{"compound": "Mg2AgAu4In", "space_group": "R-3m", "method": "r2SCAN", "absorptive part ε_2 of the interband dielectric function averaged from 800 to 2500 nm": 38}
{"compound": "LaI3", "space_group": "Cmcm", "system": "freestanding sheet, 3-layer slab", "method": "rVV10", "surface IP [eV]": 5.99}